Task: estimate the r²SCAN+D3(BJ) result for NbRe2S4Se2 [P3m1].
Answer: volume of the conventional unit cell (9 atoms) 180.4 Å³

Task: estimate the r2SCAN meta-GGA result for the sodium thallium molybdenum oxide NaTl3Mo2O8 [#164].
Answer: cell volume V 248.5 Å³, number of formula units Z 1 and volume per atom 17.75 Å³